Calculated properties

HfZrB4 in No. 71 / optB86b-vdW / cell volume: 120.7 Å³ / number of formula units Z: 2 / volume per atom: 10.06 Å³
Sn2ZnS2Se in No. 8 / DFT (LDA) / cell volume (12 atoms): 271.7 Å³
Nb2MoRu in No. 123 / PET-MAD-S 1.6 (machine-learned potential) / cell volume (Z = 1): 65.35 Å³
Zn3WO6 in R-3 / r²SCAN+rVV10 / cell volume (hexagonal axes, Z = 6): 654.6 Å³
Rb4SeSO6 in P3m1 / DFT (PBEsol) / cell volume (Z = 1): 248.8 Å³
VSeTe in No. 156 / DFT (LDA) (remark: doubtful) / cell volume: 61.81 Å³ / number of atoms in the cell: 3
AgTe3 in No. 5 / DFT (r2SCAN) / cell volume: 590.2 Å³ / number of atoms in the cell: 16
α-GeTe / PET-OMat-S (machine-learned potential) / cell volume (hexagonal axes): 170.1 Å³ / number of atoms in the cell: 6
InAl3As4 in Amm2 / PET-OMAD-S+D3(BJ) (machine-learned potential) / cell volume: 374.9 Å³ / number of atoms in the cell: 16
Hg3SSeTe in No. 44 / Stillinger-Weber (force field) / cell volume: 345.3 Å³ / number of atoms in the cell: 12 / volume per atom: 28.77 Å³
MgCu2SiTe3S in No. 7 / PBEsol+D3(BJ) / cell volume: 381.3 Å³ / number of atoms in the cell: 16
Zn3As2 in R-3c / vdW-DF2 / cell volume (hexagonal axes, Z = 6): 648.9 Å³
Hf3Rh in Fm-3m / DFT (LDA) / cell volume: 285.6 Å³ / number of formula units Z: 4 / volume per atom: 17.85 Å³
Y2Rh3AuGe4 in No. 115 / DFT (r2SCAN) / cell volume (10 atoms): 180.4 Å³
half-Heusler HfIrSb in No. 216 / optPBE-vdW / cell volume: 256.6 Å³ / number of atoms in the cell: 12
La3Ni2Au2 in No. 12 / DFT (r2SCAN) / cell volume (Z = 2): 335.3 Å³